Q: What does HISS give for β-RbCrCl$_{3}$ (remark: not the ground state)?
A: The magnetic moment is 4.0 μB/formula unit.

Task: estimate the DFT (r2SCAN) result for LiCo$_{6}$Ge$_{6}$ (P6/mmm).
Answer: net magnetic moment 0.00 μB per formula unit

Q: What does r2SCAN+rVV10 give for LiBaAs (P6$_{3}$/mmc)?
A: The net moment is 0.00 μB/formula unit.

Task: estimate the DFT (r2SCAN) result for Co4Ti3Al (Im-3m) (remark: another spin order may be lower).
Answer: magnetic moment 2.92 μB/formula unit

Task: estimate the DFT (r2SCAN) result for Bi$_{2}$Fe$_{4}$O$_{9}$ (P2$_{1}$/c).
Answer: total magnetic moment 0.00 μB per formula unit

Task: estimate the r2SCANh result for NiGe2SiO7 (P1) (remark: the magnetic order is undecided).
Answer: total spin moment 0.00 μB per formula unit

Task: estimate the r2SCAN+rVV10 result for NiFe$_{2}$Te$_{2}$ (Ibam).
Answer: net moment 0.00 μB/formula unit

Task: estimate the optB86b-vdW result for nitrosyl fluoride (P2$_{1}$2$_{1}$2$_{1}$).
Answer: magnetic moment per formula unit 0.00 μB

Task: estimate the mTASK result for PVO$_{4}$ (I4$_{1}$/amd) (remark: another spin order may be lower).
Answer: magnetic moment per formula unit 2.00 μB

Q: What does r2SCAN+rVV10 give for Ag$_{2}$TeS$_{3}$ (P$\bar{1}$)?
A: The magnetic moment is 0.00 μB per formula unit.

Task: estimate the DFT (r2SCAN) result for SrCa(CO3)2 (P21/m).
Answer: total spin moment per formula unit 0.00 μB

Q: What does PBE+U give for NaCr$_{3}$O$_{6}$ (Cc) (remark: another spin order may be lower)?
A: The net magnetic moment is 7.0 μB/formula unit.